First-principles data

RhPt3Zn4 (space group I4/mmm) by r²SCAN => volume of the conventional unit cell 221.6 Å³, number of atoms in the cell 16
C3Ti5V (space group P31m, no. 157) by HSE06 => volume of the conventional unit cell (9 atoms) 113.4 Å³
HgTe2Zn (space group I-42d, no. 122) by HSE06 => volume of the conventional unit cell 510.7 Å³, number of formula units Z 4
CsLa2O4Rb (space group P-6m2, no. 187) by LDA => volume of the conventional unit cell 154.3 Å³, number of atoms in the cell 8
Ag2Al (space group Cmmm, no. 65) by EAM (force field) (remark: doubtful: it relaxed to a cell whose proportions differ from the given one's by over 8%) => volume of the conventional unit cell (Z = 4) 201.5 Å³
Ir8Ge (space group I4/mmm) by SevenNet-l3i5 (machine-learned potential) => volume of the conventional unit cell 262.5 Å³, number of atoms in the cell 18
Mg2N5Zr3 (space group P6_3/mmc, no. 194) by r²SCAN => volume of the conventional unit cell 463.2 Å³, number of formula units Z 4, volume per atom 11.58 Å³
Ag2GeS3 (space group Cc, no. 9) by HSE06 => volume of the conventional unit cell (Z = 4) 541.7 Å³
CdTe2Zn (space group P3m1, no. 156) by PET-OMat-S+D3(BJ) (machine-learned potential) => volume of the conventional unit cell 125.4 Å³, number of atoms in the cell 4
GaIn3Pd3Rh (space group P4/nmm, no. 129) by r²SCAN => volume of the conventional unit cell (16 atoms) 263.2 Å³
Sc4Se (space group Cmce, no. 64) by r²SCAN => volume of the conventional unit cell (Z = 4) 493.6 Å³
YSc3S4 (space group Pm-3m) by GGA-PBEsol => volume of the conventional unit cell 143.9 Å³, number of formula units Z 1